First-principles data

M'-yttrium orthotantalate, V_O defect, at (x, y, z) = (0.27, 0.44, 0.99), Wyckoff 4g by r2SCAN with HSE06 band edges → (-1/-2) thermodynamic transition level above the valence band edge 5.29 eV, (-1/-2) thermodynamic transition level below the conduction band edge 0.39 eV
AlCa2Ga3 (Fmmm, No. 69) by r²SCAN → imaginary part of the interband dielectric function at 3 eV 16, imaginary part of the interband dielectric function at 5 eV 5.7
Ge4Ni6Ti (P-6m2, No. 187) by HSE06 → calculated energy gap 0.00 eV
m-lanthanum orthovanadate, Nb_V defect, on 1 of 4 sublattice sites by r2SCAN+rVV10 → substitution energy E_sub -0.15 eV
Cs2NaLuAs2 (Ibam) by r2SCAN+rVV10 → calculated minimum direct energy gap 1.98 eV
PS4Sc8Se3 (R-3m, No. 166) by r²SCAN → free-carrier plasma energy without interband screening 3.73 eV, smallest eigenvalue of the unscreened plasma frequency tensor 3.62 eV, lowest plasmon energy 19.02 eV, localized surface plasmon resonance quality factor −ε1/ε2 at 633 nm 0.83, fraction of incident sunlight absorbed by an opaque specimen 46 %, light transmittance τv of a 10 nm layer 70 %
c-diindium trioxide, Si_In-V_In associate by HSE06 → metastable (0/-1) thermodynamic transition level above the valence band edge 2.25 eV, metastable (0/-1) thermodynamic transition level below the conduction band edge 0.35 eV, metastable (-1/-2) thermodynamic transition level above the valence band edge 1.57 eV, metastable (-1/-2) thermodynamic transition level below the conduction band edge 1.03 eV
O9P2V2 (Pnma, No. 62) by r2SCAN+U → net magnetization 0.15 μB/atom